First-principles data

| formula | symmetry | functional | result |
|---|---|---|---|
| Pb3SnO8 | Pm, #6 | r2SCAN | cell volume V 155.6 Å³; number of formula units Z 1 |
| normal spinel magnesium aluminate | - | r²SCAN+rVV10 | cell volume V (Z = 8) 525.8 Å³ |
| Mn19O20 | I222, #23 | r²SCAN+U | cell volume V (Z = 2) 1046 Å³ |
| AlIrPt | P3m1, #156 | PBE | cell volume V 44.16 Å³; number of atoms in the cell 3 |
| CsLiCdTeSe | C2221 | PBEsol | cell volume V 604.7 Å³; number of atoms in the cell 20; volume per atom 30.24 Å³ |
| Ca2AgAu3Si2S8 | P2 | PBEsol | cell volume V 349.5 Å³; number of atoms in the cell 16 |
| TaSr2NO3 | Cmcm, #63 | MACE-MPA-0 (machine-learned potential) | cell volume V 423.1 Å³; number of formula units Z 4 |
| PdFe5Co2 | Imm2, #44 | SevenNet-0 (machine-learned potential) | cell volume V (16 atoms) 188.6 Å³; volume per atom 11.79 Å³ |
| TiV2 | Cmmm | HSE06 | cell volume V 173.0 Å³; number of formula units Z 4 |
| PbGe4SSe4 | R3m, #160 | HSE06 | cell volume V (hexagonal axes) 720.2 Å³; number of formula units Z 3; volume per atom 24.01 Å³ |
| ordered Ge0.5Si0.5 | P63mc, #186 | HSE06 | cell volume V 170.9 Å³; number of atoms in the cell 8; volume per atom 21.36 Å³ |
| Ni2HfO4 | Fd-3m | r²SCAN+U | cell volume V 629.4 Å³; number of formula units Z 8 |